{"compound": "lithium scandium oxide (LiScO₂)", "space_group": "I4₁/amd, tetragonal", "system": "lithium-on-scandium antisite defect (Li(Sc)), in the growth that favours it most", "method": "r2SCAN with HSE06 band edges", "formation energy with Fermi level at valence band top (charge +2) [eV]": 1.55, "formation energy with Fermi level at valence band top (charge +1) [eV]": 2.30, "formation energy with Fermi level at valence band top (charge -1) [eV]": 3.67, "formation energy with Fermi level at valence band top (charge -2) [eV]": 5.00}
{"compound": "SiGe(110) with a TaB overlayer", "method": "r2SCAN", "interface energy [J/m²]": 1.70}
{"compound": "C₁₀H₉BrClNO₂", "space_group": "P2₁, monoclinic", "method": "r2SCAN+rVV10", "field gradient Vzz (N) [×10²¹ V/m²]": -8.61, "field gradient's asymmetry (N)": 0.35, "quadrupole coupling size (N) [MHz]": 4.25, "highest NQR line (N) [MHz]": 3.56, "field gradient Vzz (Br) [×10²¹ V/m²]": 74.1, "field gradient's asymmetry (Br)": 0.13}
{"compound": "Cu6CoO8", "space_group": "Fm-3m", "method": "r2SCAN+U", "states at the Fermi level per eV per atom of its element (Cu 3d)": 0.17, "states at the Fermi level per eV per atom of its element (Co 3d)": 0.017, "states at the Fermi level per eV per atom of its element (O 2p)": 0.29}
{"compound": "Sr₂ZnSbP", "space_group": "P2₁/m, monoclinic", "system": "antimony-site vacancy (V(Sb))", "method": "r2SCAN+rVV10 with HSE06 band edges", "remark": "further charges may be stable", "transition level above valence band (+1/0) [eV]": 0.96, "transition level below conduction band (+1/0) [eV]": 0.03}
{"compound": "In₃GaNAs₃", "space_group": "R3m, rhombohedral", "method": "SCAN+rVV10", "density of states within about 0.2 eV of the Fermi level [states/eV per atom]": 0.118}
{"compound": "Pd4Ge", "space_group": "P2/m", "method": "r2SCAN", "density of states within about 0.4 eV of the Fermi level [states/eV per atom]": 0.447, "highest zone-centre vibration of the computed cell [cm⁻¹]": 257.7}
{"compound": "La₂Pt₃Ga₆", "space_group": "P6̄2m, hexagonal", "method": "r2SCAN", "unscreened plasma energy of free electrons [eV]": 3.78, "least unscreened plasma energy over polarisations [eV]": 3.30, "lowest plasmon [eV]": 13.74, "plasmonic quality −ε1/ε2 at 633 nm": 0.65, "sunlight absorbed by an opaque piece [%]": 37, "daylight through a 10 nm film [%]": 37}